Simulation summary

Ga$_{3}$Au$_{2}$RhMg$_{3}$ [P-62m, hexagonal]; r²SCAN; cell volume (9 atoms) 151.9 Å³
Ga3N2P [P3m1]; r²SCAN; cell volume 84.64 Å³; number of formula units Z 1; volume per atom 14.11 Å³
PtBaSi [P2$_{1}$/c, monoclinic]; r²SCAN; cell volume 309.7 Å³; number of atoms in the cell 12
CaGeBi$_{2}$ [I-42d, tetragonal]; r²SCAN+rVV10; cell volume 532.3 Å³; number of atoms in the cell 16